Computed values

Q: What does DFT-r2SCAN give for TiPd12Al3 (space group P4/mmm, tetragonal)?
A: The V/N is 14.6 Å³ per atom.

Task: estimate the DFT-r2SCAN result for La5Co2Te (space group I4/mcm, tetragonal).
Answer: average volume of lanthanum atoms by Bader partitioning 26.8 Å³, average volume of cobalt atoms by Bader partitioning 25.4 Å³ and average volume of tellurium atoms by Bader partitioning 39.8 Å³

Task: estimate the DFT-HSE06 result for CoGaS (space group Pmn21, orthorhombic).
Answer: K0 114 GPa

Q: What does DFT-r2SCAN give for ScNi2Ir (space group P4/mmm, tetragonal)?
A: The plasma energy is 4.83 eV, the RMS Fermi velocity is 4.07 ×10⁵ m/s, the resistivity–mean free path product (ρλ) is 9.32 ×10⁻¹⁶ Ω m², the minimum plasma frequency is 4.52 eV, the maximum plasma frequency is 5.39 eV and the resistivity–mean free path product along the best axis is 7.69 ×10⁻¹⁶ Ω m².

Task: estimate the r2SCAN+U result for Ba2LaCu2CoO7 (space group Pmmm, orthorhombic).
Answer: V/N 13.9 Å³ per atom

Task: estimate the DFT-r2SCAN result for Ta3Cr (space group P4/mmm).
Answer: unscreened plasma energy of the conduction electrons 6.53 eV, smallest eigenvalue of the unscreened plasma frequency tensor 4.91 eV, first (lowest) plasmon energy 21.99 eV, localised surface plasmon Q factor (−ε1/ε2) for 633 nm light 0.04, absorptance averaged over the solar spectrum in the opaque limit 37 % and visible light transmittance of a 10 nm film 23 %

Task: estimate the r2SCAN+D3(BJ) result for AsNO (space group I212121, orthorhombic).
Answer: hole eff. mass (directional harmonic avg.) 2.265 mₑ

Task: estimate the DFT-r2SCAN result for Sc2(CO3)3 (space group I213, cubic).
Answer: E_hull 0.0 meV/atom, cohesive energy (E_coh) 6.29 eV/atom and mass density 2.63 g/cc